Simulation summary

Ta3AlC [Pm-3m] | GGA-PBEsol | volume of the unit cell (5 atoms): 76.95 Å³
PdCd [Pnma] | HSE | unit cell volume: 137.8 Å³ | number of atoms in the cell: 8
tetragonal Ta<sub>2</sub>Ru [P4/mmm, No. 123] | LDA | volume of the unit cell: 94.97 Å³ | number of formula units Z: 2
monoclinic Sn<sub>4</sub>AsTe<sub>2</sub>S [P2/m, No. 10] | r²SCAN+rVV10 | unit cell volume: 218.6 Å³ | number of atoms in the cell: 8